Simulation summary

Task: estimate the r2SCAN+U+rVV10 result for LiCuO$_{2}$ (#11).
Answer: density 4.39 g/cm^3

Task: estimate the r2SCAN+rVV10 result for Ag2MgSnTe4 (I-4).
Answer: band-gap shift per unit pressure 43.5 meV/GPa, calculated dE_g/d ln V -1.85 eV, calculated dE_g^dir/d ln V -1.85 eV and K 42.6 GPa

Q: What does LDA give for Mg2CdSnSe4 (Pmm2)?
A: The DOS within ~0.2 eV of E$_{F}$ is 0.103 states/eV per atom.

Q: What does r2SCAN+rVV10 give for Rb2PtSb2 (Cmcm)?
A: The effective hole mass along the crystallographic c axis is 0.86 mₑ and the hole effective mass along the a axis is 21 mₑ.

Q: What does M06-SX give for TiPtAl$_{2}$ (#123)?
A: The calculated bandgap is 0.00 eV.

Q: What does r²SCAN give for In6N3PAs2 (P31m)?
A: The E$_{form}$ is -0.02 eV atom⁻¹.

Q: What does r²SCAN give for the (0001) surface of Y18Cu6GeSi5S42 (R3) (remark: may be polar)?
A: The γ$_{surf}$ is 0.88 J/m2.

Q: What does r²SCAN give for a (0001)-oriented Hf$_{2}$InN surface (#194) (terminated by Hf over N)?
A: The work function φ is 4.65 eV.